{"compound": "intermetallic TaAu4", "space_group": "I4/m", "method": "DFT-r2SCAN", "unit cell volume (10 atoms) [Å³]": 173.0}
{"compound": "LiAg2RhBr6", "space_group": "R3", "method": "r2SCAN+rVV10", "unit cell volume (hexagonal axes) [Å³]": 753.3, "number of atoms in the cell": 30, "volume per atom [Å³]": 25.11}
{"compound": "sodium platinum hydride (Na2PtH4)", "space_group": "I4/mmm", "method": "DFT-PBEsol", "unit cell volume (Z = 2) [Å³]": 179.0}
{"compound": "Cu2AuPSe4", "space_group": "I-42m", "method": "DFT-r2SCAN", "unit cell volume (16 atoms) [Å³]": 345.4, "volume per atom [Å³]": 21.59}
{"compound": "HfSi3C4", "space_group": "P-4m2", "method": "mBEEF", "unit cell volume (8 atoms) [Å³]": 92.14, "volume per atom [Å³]": 11.52}
{"compound": "cesium lithium palladium fluoride (CsLiPdF6)", "space_group": "P312", "method": "DFT-r2SCAN", "unit cell volume (9 atoms) [Å³]": 157.1, "volume per atom [Å³]": 17.45}
{"compound": "magnesium scandium sulfide (MgSc2S3)", "space_group": "P-3m1", "method": "DFT-r2SCAN", "unit cell volume [Å³]": 106.3, "number of formula units Z": 1}
{"compound": "intermetallic MoW2", "space_group": "P-3m1", "method": "PET-MAD-S 1.6 (machine-learned potential)", "unit cell volume (Z = 1) [Å³]": 47.60, "volume per atom [Å³]": 15.87}
{"compound": "intermetallic PdPb", "space_group": "Cmcm", "method": "LAK", "unit cell volume (Z = 4) [Å³]": 194.4, "volume per atom [Å³]": 24.30}
{"compound": "magnesium zirconium titanium oxide (Mg4Zr3TiO12)", "space_group": "P-1", "method": "rigid-ion Morse (force field)", "unit cell volume [Å³]": 224.3, "number of formula units Z": 1}
{"compound": "barium aluminum titanium oxide (BaAl2TiO6)", "space_group": "P4/mmm", "method": "rigid-ion Morse (force field)", "unit cell volume (Z = 1) [Å³]": 107.4}
{"compound": "FeIn2S4", "space_group": "Fd-3m", "method": "PET-OMat-S (machine-learned potential)", "unit cell volume (Z = 8) [Å³]": 1215}
{"compound": "lanthanum cobalt silicide (LaCoSi)", "space_group": "P4/nmm", "method": "DFT-PBEsol", "unit cell volume [Å³]": 114.4, "number of atoms in the cell": 6, "volume per atom [Å³]": 19.06}
{"compound": "TlPbBr3", "space_group": "Pnma", "method": "PET-OMAD-S (machine-learned potential)", "unit cell volume (Z = 4) [Å³]": 642.9}
{"compound": "AgCdAlTe3", "space_group": "Cm", "method": "r2SCAN+rVV10", "unit cell volume (12 atoms) [Å³]": 380.5}
{"compound": "GdYAsI2", "space_group": "P3m1", "method": "r2SCAN+rVV10", "unit cell volume [Å³]": 159.8, "number of atoms in the cell": 5}